| crystal | symmetry | method | local spin moment on Fe [Bohr magnetons] | measured |
|---|---|---|---|---|
| orthorhombic LaFeO3 | Pnma | r2SCAN+D3 | 3.79 | ordered moment = 4.4 μB (orthorhombic perovskite, for Fe, neutron diffraction) |